DFT results

Sc3Zr3RuTe2 (P-62m) was studied in r2SCAN meta-GGA, where its ΔE_hull equals 83 meV per atom, its crystal binding energy relative to isolated atoms equals 5.13 eV per atom, its DOS(E_F) equals 0.45 per eV per atom, its γ_band equals 9.54 mJ/(mol K²), its ρ_calc equals 6.61 g/cc and its formation enthalpy with spin-orbit coupling equals -0.683 eV per atom.
Within r2SCAN meta-GGA, CaMg2Ag (P4/nmm) is found to have a ΔE_hull of 54 meV per atom, a crystal binding energy relative to isolated atoms of 2.25 eV per atom, a DOS(E_F) of 0.52 per eV per atom, a γ_band of 4.88 mJ/(mol K²) and a ρ_calc of 3.25 g/cc.
Within r2SCAN meta-GGA, PtCu6Ag (P4/mmm) is found to have a ΔE_hull of 45 meV per atom, a crystal binding energy relative to isolated atoms of 4.03 eV per atom, a DOS(E_F) of 0.24 per eV per atom, a γ_band of 4.48 mJ/(mol K²), a ρ_calc of 11.18 g/cc and a formation enthalpy with spin-orbit coupling of -0.037 eV per atom.
Within r2SCAN meta-GGA, Co4Al (I4/m) is found to have a ΔE_hull of 91 meV per atom, a crystal binding energy relative to isolated atoms of 4.62 eV per atom, a DOS(E_F) of 0.63 per eV per atom, a γ_band of 7.40 mJ/(mol K²) and a ρ_calc of 7.69 g/cc.
Within r2SCAN meta-GGA, Mo4Cr2Al3C3 (C2/c) is found to have a ΔE_hull of 58 meV per atom, a crystal binding energy relative to isolated atoms of 5.41 eV per atom, a DOS(E_F) of 0.42 per eV per atom, a γ_band of 12.0 mJ/(mol K²) and a ρ_calc of 6.56 g/cc.
Within r2SCAN meta-GGA, U3TiGe5 (P63/mcm) is found to have a ΔE_hull of 0.0 meV per atom, a crystal binding energy relative to isolated atoms of 5.04 eV per atom, a DOS(E_F) of 0.88 per eV per atom, a γ_band of 18.63 mJ/(mol K²), a ρ_calc of 10.23 g/cc and a formation enthalpy with spin-orbit coupling of -0.561 eV per atom.
Within r2SCAN meta-GGA, MgNiSn (F-43m) is found to have a ΔE_hull of 26 meV per atom, a crystal binding energy relative to isolated atoms of 3.46 eV per atom, a DOS(E_F) of 0.50 per eV per atom, a γ_band of 3.54 mJ/(mol K²), a ρ_calc of 6.01 g/cc and a formation enthalpy with spin-orbit coupling of -0.247 eV per atom.
CaZrMn4Si4 (P4/mmm) was studied in r2SCAN meta-GGA, where its ΔE_hull equals 44 meV per atom, its crystal binding energy relative to isolated atoms equals 4.45 eV per atom, its DOS(E_F) equals 0.36 per eV per atom, its γ_band equals 8.5 mJ/(mol K²) and its ρ_calc equals 5.03 g/cc.
Within r2SCAN meta-GGA, BaIrZnIn2 (P4/mmm) is found to have a ΔE_hull of 63 meV per atom, a crystal binding energy relative to isolated atoms of 3.51 eV per atom, a DOS(E_F) of 0.60 per eV per atom, a γ_band of 7.10 mJ/(mol K²), a ρ_calc of 7.85 g/cc and a formation enthalpy with spin-orbit coupling of -0.425 eV per atom.
Within r2SCAN meta-GGA, Sr2Ca6IrAu (Fm-3m) is found to have a ΔE_hull of 36 meV per atom, a crystal binding energy relative to isolated atoms of 2.96 eV per atom, a DOS(E_F) of 0.64 per eV per atom, a γ_band of 15.1 mJ/(mol K²), a ρ_calc of 3.50 g/cc and a formation enthalpy with spin-orbit coupling of -0.287 eV per atom.
Co3Ir (P-6m2) was studied in r2SCAN meta-GGA, where its ΔE_hull equals 63 meV per atom, its crystal binding energy relative to isolated atoms equals 5.26 eV per atom, its DOS(E_F) equals 0.82 per eV per atom, its γ_band equals 7.76 mJ/(mol K²), its ρ_calc equals 12.84 g/cc and its formation enthalpy with spin-orbit coupling equals 0.057 eV per atom.
Rb2NaNiBr6 (R-3m) was studied in r2SCAN+U+rVV10, where its ΔE_hull equals 91 meV per atom, its DOS(E_F) equals 0.53 per eV per atom, its γ_band equals 12.5 mJ/(mol K²) and its ρ_calc equals 4.07 g/cc.
Within r2SCAN meta-GGA, NbV4Cr5 (P4/mmm) is found to have a ΔE_hull of 84 meV per atom, a crystal binding energy relative to isolated atoms of 4.19 eV per atom, a DOS(E_F) of 0.97 per eV per atom, a γ_band of 22.9 mJ/(mol K²) and a ρ_calc of 6.95 g/cc.
Cu6FeO8 (Fm-3m) was studied in r2SCAN+U, where its ΔE_hull equals 47 meV per atom, its DOS(E_F) equals 0.06 per eV per atom, its γ_band equals 2.1 mJ/(mol K²) and its ρ_calc equals 5.09 g/cc.
Ti5O (C2/c) was studied in r2SCAN meta-GGA, where its ΔE_hull equals 12 meV per atom, its crystal binding energy relative to isolated atoms equals 5.39 eV per atom, its DOS(E_F) equals 0.64 per eV per atom, its γ_band equals 9.00 mJ/(mol K²) and its ρ_calc equals 4.75 g/cc.
YSc2Ni4Ge4 (Immm) was studied in r2SCAN meta-GGA, where its ΔE_hull equals 2 meV per atom, its crystal binding energy relative to isolated atoms equals 5.00 eV per atom, its DOS(E_F) equals 0.39 per eV per atom, its γ_band equals 10.1 mJ/(mol K²) and its ρ_calc equals 6.89 g/cc.
VWNiIr (Pmmm) was studied in r2SCAN meta-GGA, where its ΔE_hull equals 57 meV per atom, its crystal binding energy relative to isolated atoms equals 6.38 eV per atom, its DOS(E_F) equals 0.53 per eV per atom, its γ_band equals 5.04 mJ/(mol K²), its ρ_calc equals 15.16 g/cc and its formation enthalpy with spin-orbit coupling equals -0.271 eV per atom.
Ca2Ag5Al5 (Amm2) was studied in r2SCAN meta-GGA, where its ΔE_hull equals 37 meV per atom, its crystal binding energy relative to isolated atoms equals 3.29 eV per atom, its DOS(E_F) equals 0.27 per eV per atom, its γ_band equals 7.6 mJ/(mol K²) and its ρ_calc equals 5.16 g/cc.
Within r2SCAN meta-GGA, Ba6IrPd2 (Pnnm) is found to have a ΔE_hull of 17 meV per atom, a crystal binding energy relative to isolated atoms of 3.43 eV per atom, a DOS(E_F) of 0.64 per eV per atom, a γ_band of 13.59 mJ/(mol K²), a ρ_calc of 5.13 g/cc and a formation enthalpy with spin-orbit coupling of -0.354 eV per atom.
Ce4CO3 (R-3m) was studied in r2SCAN meta-GGA, where its ΔE_hull equals 37 meV per atom, its crystal binding energy relative to isolated atoms equals 6.43 eV per atom, its DOS(E_F) equals 0.65 per eV per atom, its γ_band equals 12.32 mJ/(mol K²) and its ρ_calc equals 7.88 g/cc.
Within r2SCAN meta-GGA, CaIr2Al5 (Immm) is found to have a ΔE_hull of 99 meV per atom, a crystal binding energy relative to isolated atoms of 5.02 eV per atom, a DOS(E_F) of 0.42 per eV per atom, a γ_band of 7.92 mJ/(mol K²), a ρ_calc of 6.45 g/cc and a formation enthalpy with spin-orbit coupling of -0.726 eV per atom.
Within r2SCAN meta-GGA, CaZrPd6 (P4/mmm) is found to have a ΔE_hull of 5 meV per atom, a crystal binding energy relative to isolated atoms of 4.76 eV per atom, a DOS(E_F) of 0.39 per eV per atom, a γ_band of 7.36 mJ/(mol K²) and a ρ_calc of 9.66 g/cc.
Within r2SCAN meta-GGA, Rh3Zn8 (C2/m) is found to have a ΔE_hull of 48 meV per atom, a crystal binding energy relative to isolated atoms of 2.91 eV per atom, a DOS(E_F) of 0.36 per eV per atom, a γ_band of 9.5 mJ/(mol K²) and a ρ_calc of 9.29 g/cc.
Nb2CAs MAX phase (P63/mmc) was studied in r2SCAN meta-GGA, where its ΔE_hull equals 0.0 meV per atom, its crystal binding energy relative to isolated atoms equals 6.59 eV per atom, its DOS(E_F) equals 0.33 per eV per atom, its γ_band equals 3.16 mJ/(mol K²) and its ρ_calc equals 7.88 g/cc. Experiment gives it a Sommerfeld coefficient of 4.72 mJ/(mol K²) (MAX phase, low-temperature heat capacity) and a density of 8.05 g/cm³.